First-principles data

Pt2NiAg3 (space group C2/m) | GGA-PBEsol | unit-cell volume (Z = 2) 178.9 Å³
cubic perovskite BaMoO3 (space group Pm-3m) | PET-OMat-S (machine-learned potential) | unit-cell volume 70.76 Å³ | number of formula units Z 1
HfCuAg2 (space group P4/nmm, tetragonal) | r²SCAN | unit-cell volume 1364 Å³ | number of atoms in the cell 80
Nb5Mo (space group Cmmm, orthorhombic) | MACE-MPA-0 (machine-learned potential) | unit-cell volume 212.6 Å³ | number of atoms in the cell 12